InN (space group F-43m) was studied in r2SCAN, where its energy above hull equals 13 meV/atom, its cohesive energy equals 3.68 eV/atom, its states at Fermi level equals 0.002 per eV per atom, its unenhanced Sommerfeld coefficient equals 0.010 mJ/(mol K²) and its density equals 6.85 g/cm³. As measured, it has a density of 6.97 g/cm³ (cubic, X-ray). As measured, InN (wurtzite, P63mc) has a cohesive energy of 3.99 eV per atom.
In2RhMg (space group Cmcm) was studied in r2SCAN, where its energy above hull equals 19 meV/atom, its cohesive energy equals 3.39 eV/atom, its states at Fermi level equals 0.35 per eV per atom, its unenhanced Sommerfeld coefficient equals 3.28 mJ/(mol K²) and its density equals 7.39 g/cm³.
BaPt3Ge2 (space group C2/m) was studied in r2SCAN, where its energy above hull equals 69 meV/atom, its cohesive energy equals 5.17 eV/atom, its states at Fermi level equals 0.40 per eV per atom, its unenhanced Sommerfeld coefficient equals 5.64 mJ/(mol K²), its density equals 12.31 g/cm³ and its formation energy with spin-orbit coupling equals -0.670 eV/atom.
AuPt3Y2Ge4 (space group P-4m2) was studied in r2SCAN, where its energy above hull equals 21 meV/atom, its cohesive energy equals 5.26 eV/atom, its states at Fermi level equals 0.43 per eV per atom, its unenhanced Sommerfeld coefficient equals 10.0 mJ/(mol K²), its density equals 11.07 g/cm³ and its formation energy with spin-orbit coupling equals -0.832 eV/atom.
RhNi3Sc4 (space group Pmmm) was studied in r2SCAN, where its energy above hull equals 8 meV/atom, its cohesive energy equals 5.05 eV/atom, its states at Fermi level equals 0.61 per eV per atom, its unenhanced Sommerfeld coefficient equals 11.44 mJ/(mol K²) and its density equals 6.00 g/cm³.
CuPt2Ni (space group R-3m) was studied in r2SCAN, where its energy above hull equals 25 meV/atom, its cohesive energy equals 5.11 eV/atom, its states at Fermi level equals 0.69 per eV per atom, its unenhanced Sommerfeld coefficient equals 6.44 mJ/(mol K²), its density equals 15.74 g/cm³ and its formation energy with spin-orbit coupling equals -0.124 eV/atom.
TiMg15 (space group P-6m2) was studied in r2SCAN, where its energy above hull equals 38 meV/atom, its cohesive energy equals 1.86 eV/atom, its states at Fermi level equals 0.46 per eV per atom, its unenhanced Sommerfeld coefficient equals 17.4 mJ/(mol K²) and its density equals 1.93 g/cm³.
Ta4RhIr3 (space group Pmmm) was studied in r2SCAN, where its energy above hull equals 18 meV/atom, its cohesive energy equals 7.95 eV/atom, its states at Fermi level equals 0.70 per eV per atom, its unenhanced Sommerfeld coefficient equals 13.12 mJ/(mol K²), its density equals 18.46 g/cm³ and its formation energy with spin-orbit coupling equals -0.623 eV/atom.
Ti3Mo2Ir (space group Cmmm) was studied in r2SCAN, where its energy above hull equals 49 meV/atom, its cohesive energy equals 5.86 eV/atom, its states at Fermi level equals 0.84 per eV per atom, its unenhanced Sommerfeld coefficient equals 11.88 mJ/(mol K²), its density equals 9.55 g/cm³ and its formation energy with spin-orbit coupling equals -0.449 eV/atom.
GaNi6Sc12 (space group Im-3) was studied in r2SCAN, where its energy above hull equals 23 meV/atom, its cohesive energy equals 4.54 eV/atom, its states at Fermi level equals 0.88 per eV per atom, its unenhanced Sommerfeld coefficient equals 39.3 mJ/(mol K²) and its density equals 4.45 g/cm³.
Within r2SCAN, Ga3PdNb12 (space group Pmmm) is found to have an energy above hull of 39 meV/atom, a cohesive energy of 5.84 eV/atom, a states at Fermi level of 1.29 per eV per atom, an unenhanced Sommerfeld coefficient of 48.8 mJ/(mol K²) and a density of 8.62 g/cm³.
Within r2SCAN, IrMoNbHf (space group F-43m) is found to have an energy above hull of 42 meV/atom, a cohesive energy of 6.94 eV/atom, a states at Fermi level of 0.26 per eV per atom, an unenhanced Sommerfeld coefficient of 2.44 mJ/(mol K²), a density of 13.78 g/cm³ and a formation energy with spin-orbit coupling of -0.561 eV/atom.
Y3Ir2Cu2Si4 (space group Immm) was studied in r2SCAN, where its energy above hull equals 0.0 meV/atom, its cohesive energy equals 5.76 eV/atom, its states at Fermi level equals 0.48 per eV per atom, its unenhanced Sommerfeld coefficient equals 12.3 mJ/(mol K²), its density equals 7.64 g/cm³ and its formation energy with spin-orbit coupling equals -0.929 eV/atom.
RhPt2Cu (space group Cmmm) was studied in r2SCAN, where its energy above hull equals 0.0 meV/atom, its cohesive energy equals 5.29 eV/atom, its states at Fermi level equals 0.81 per eV per atom, its unenhanced Sommerfeld coefficient equals 7.64 mJ/(mol K²), its density equals 16.46 g/cm³ and its formation energy with spin-orbit coupling equals -0.118 eV/atom.
V2AlC (space group R3m) was studied in r2SCAN, where its energy above hull equals 16 meV/atom, its cohesive energy equals 5.71 eV/atom, its states at Fermi level equals 0.59 per eV per atom, its unenhanced Sommerfeld coefficient equals 5.56 mJ/(mol K²) and its density equals 4.94 g/cm³. As measured, V2AlC (MAX phase, P63/mmc) has a Sommerfeld coefficient of 9.08 mJ/(mol K²) (low-temperature heat capacity). As measured, V2AlC (P63/mmc) has a density of 4.81 g/cm³ (polycrystal).
Mo2AsS2 (space group P2_1/m) was studied in r2SCAN, where its energy above hull equals 42 meV/atom, its cohesive energy equals 4.68 eV/atom, its states at Fermi level equals 0.32 per eV per atom, its unenhanced Sommerfeld coefficient equals 3.80 mJ/(mol K²) and its density equals 6.37 g/cm³.
Within r2SCAN, Ga3Ir4Sc (space group P4/mmm) is found to have an energy above hull of 0.0 meV/atom, a cohesive energy of 5.81 eV/atom, a states at Fermi level of 0.22 per eV per atom, an unenhanced Sommerfeld coefficient of 4.16 mJ/(mol K²), a density of 14.71 g/cm³ and a formation energy with spin-orbit coupling of -0.648 eV/atom.
Within r2SCAN, MgPd6In3 (space group P21/m) is found to have an energy above hull of 44 meV/atom, a cohesive energy of 3.93 eV/atom, a states at Fermi level of 0.33 per eV per atom, an unenhanced Sommerfeld coefficient of 7.8 mJ/(mol K²) and a density of 10.12 g/cm³.
Within r2SCAN, Pt7HfCa2P3 (space group I-4m2) is found to have an energy above hull of 0.0 meV/atom, a cohesive energy of 5.78 eV/atom, a states at Fermi level of 0.32 per eV per atom, an unenhanced Sommerfeld coefficient of 9.8 mJ/(mol K²), a density of 12.76 g/cm³ and a formation energy with spin-orbit coupling of -1.099 eV/atom.
Pd2EuLaAs2 (space group P-3m1) was studied in r2SCAN, where its energy above hull equals 0.0 meV/atom, its cohesive energy equals 4.63 eV/atom, its states at Fermi level equals 0.64 per eV per atom, its unenhanced Sommerfeld coefficient equals 9.06 mJ/(mol K²) and its density equals 8.10 g/cm³.
Within r2SCAN, RuPaAsH (space group P4/nmm) is found to have an energy above hull of 0.0 meV/atom, a cohesive energy of 5.21 eV/atom, a states at Fermi level of 0.63 per eV per atom, an unenhanced Sommerfeld coefficient of 5.92 mJ/(mol K²), a density of 11.64 g/cm³ and a formation energy with spin-orbit coupling of -0.758 eV/atom.
Cu3CaCs2F12 (space group R-3m) was studied in r2SCAN, where its energy above hull equals 0.0 meV/atom, its cohesive energy equals 3.94 eV/atom, its states at Fermi level equals 0.22 per eV per atom, its unenhanced Sommerfeld coefficient equals 9.4 mJ/(mol K²) and its density equals 4.26 g/cm³.
Within r²SCAN+U, MnMg6CuO8 (space group P4/mmm) is found to have an energy above hull of 66 meV/atom, a states at Fermi level of 0.12 per eV per atom, an unenhanced Sommerfeld coefficient of 4.5 mJ/(mol K²) and a density of 4.28 g/cm³.
Sc3GeN (space group Pm-3m) was studied in r2SCAN, where its energy above hull equals 85 meV/atom, its cohesive energy equals 5.44 eV/atom, its states at Fermi level equals 0.56 per eV per atom, its unenhanced Sommerfeld coefficient equals 6.60 mJ/(mol K²) and its density equals 4.48 g/cm³.
Within r2SCAN, Al4Fe5Nb (space group P4/mmm) is found to have an energy above hull of 131 meV/atom, a cohesive energy of 4.57 eV/atom, a states at Fermi level of 0.37 per eV per atom, an unenhanced Sommerfeld coefficient of 8.7 mJ/(mol K²) and a density of 6.19 g/cm³.
Al4Ga2Ba3 (space group P-6m2) was studied in r2SCAN, where its energy above hull equals 31 meV/atom, its cohesive energy equals 3.28 eV/atom, its states at Fermi level equals 0.47 per eV per atom, its unenhanced Sommerfeld coefficient equals 9.90 mJ/(mol K²) and its density equals 3.99 g/cm³.
AmZnSbO (space group P4/nmm) was studied in r2SCAN, where its energy above hull equals 0.0 meV/atom, its cohesive energy equals 3.88 eV/atom, its states at Fermi level equals 0.60 per eV per atom, its unenhanced Sommerfeld coefficient equals 5.64 mJ/(mol K²), its density equals 8.89 g/cm³ and its formation energy with spin-orbit coupling equals -1.638 eV/atom.
Within r2SCAN, SnPd9Zr2 (space group P4/mmm) is found to have an energy above hull of 0.0 meV/atom, a cohesive energy of 5.03 eV/atom, a states at Fermi level of 0.17 per eV per atom, an unenhanced Sommerfeld coefficient of 4.7 mJ/(mol K²), a density of 10.9 g/cm³ and a formation energy with spin-orbit coupling of -0.731 eV/atom.
InAgLa2 (space group Fm-3m) was studied in r2SCAN, where its energy above hull equals 18 meV/atom, its cohesive energy equals 3.73 eV/atom, its states at Fermi level equals 0.83 per eV per atom, its unenhanced Sommerfeld coefficient equals 7.88 mJ/(mol K²) and its density equals 6.96 g/cm³.
Within r2SCAN, Ni5RhGe2 (space group Pbam) is found to have an energy above hull of 37 meV/atom, a cohesive energy of 4.80 eV/atom, a states at Fermi level of 0.54 per eV per atom, an unenhanced Sommerfeld coefficient of 10.16 mJ/(mol K²) and a density of 9.70 g/cm³.
Within r2SCAN, Co4Fe3Mn (space group Im-3m) is found to have an energy above hull of 0.0 meV/atom, a cohesive energy of 4.75 eV/atom, a states at Fermi level of 0.17 per eV per atom, an unenhanced Sommerfeld coefficient of 3.20 mJ/(mol K²) and a density of 8.27 g/cm³.
Zn2CaBaSi2 (space group P-3m1) was studied in r2SCAN, where its energy above hull equals 1 meV/atom, its cohesive energy equals 3.23 eV/atom, its states at Fermi level equals 0.19 per eV per atom, its unenhanced Sommerfeld coefficient equals 2.76 mJ/(mol K²) and its density equals 4.25 g/cm³.